Simulation summary

- CoMn2Ni [C2/m]: GGA-PBEsol unit cell volume 162.0 Å³, number of formula units Z 4
- C3O3N3Cl3 [Cmcm]: r²SCAN+D4 unit cell volume 771.8 Å³, number of atoms in the cell 48, volume per atom 16.08 Å³
- Ga2NiY [Cmcm]: HISS unit cell volume 271.9 Å³, number of formula units Z 4, volume per atom 16.99 Å³
- Ba2O7Ta2 [Cmcm]: r²SCAN+rVV10 unit cell volume (44 atoms) 639.8 Å³, volume per atom 14.54 Å³
- Ca4Mg6ZnIn3 [P1]: PET-MAD-S 1.6 (machine-learned potential) unit cell volume (Z = 1) 370.2 Å³
- NbMo2TaS8 [P-6m2]: GFN1-xTB (tight binding) (remark: doubtful: it relaxed to a cell whose proportions differ from the given one's by over 8%) unit cell volume 206.3 Å³, number of formula units Z 1
- B4NP2As [P3m1]: optB88-vdW unit cell volume (Z = 1) 87.61 Å³, volume per atom 10.95 Å³
- As3V2Zr3 [P4/nmm]: r²SCAN+rVV10 unit cell volume (Z = 2) 278.1 Å³
- double perovskite Ba2O6SbY [Fm-3m]: r²SCAN unit cell volume 599.8 Å³, number of atoms in the cell 40, volume per atom 14.99 Å³
- Zr3CN [R3c]: DFT-LDA unit cell volume (hexagonal axes, Z = 6) 427.9 Å³
- NiTi3VZn [Imm2]: HSEsol (remark: doubtful: it relaxed to a cell whose proportions differ from the given one's by over 8%) unit cell volume 343.3 Å³, number of atoms in the cell 24
- Ge2Hf2Ru [P4/mbm]: PET-OMat-S (machine-learned potential) unit cell volume (Z = 2) 173.1 Å³
- Hf4RhCu [Cmmm]: PET-MAD-S 1.6 (machine-learned potential) unit cell volume (Z = 2) 222.4 Å³
- CsCl-type AlRu: DFT-LDA unit cell volume 25.84 Å³, number of formula units Z 1
- Gd2Cu2Tl [P4/mbm]: r²SCAN unit cell volume (Z = 2) 217.9 Å³
- Cs2F6ScTl [P2_1/c]: r²SCAN unit cell volume 410.8 Å³, number of atoms in the cell 20
- wurtzite-derived N3PZn2: vdW-DF-cx unit cell volume (Z = 4) 251.0 Å³
- iron platinum (FePt) [Fddd]: SevenNet-l3i5 (machine-learned potential) unit cell volume 219.3 Å³, number of atoms in the cell 16
- AgCu2S8Ti3 [R-3m]: N12 unit cell volume (hexagonal axes, Z = 3) 740.2 Å³
- FeTi5 [P4/mmm]: MACE-MPA-0 (machine-learned potential) unit cell volume (Z = 1) 94.51 Å³
- CsAsF6 [R-3]: PET-MAD-S 1.6 (machine-learned potential) unit cell volume (hexagonal axes, 24 atoms) 404.3 Å³
- Cd3MgSeTe3 [P3m1]: GGA-PBEsol unit cell volume 259.8 Å³, number of formula units Z 1
- GePtSe [Pmn2_1]: r²SCAN+rVV10 unit cell volume 113.6 Å³, number of atoms in the cell 6, volume per atom 18.93 Å³
- BaEu2O5V [Immm]: r²SCAN+U unit cell volume (Z = 2) 260.8 Å³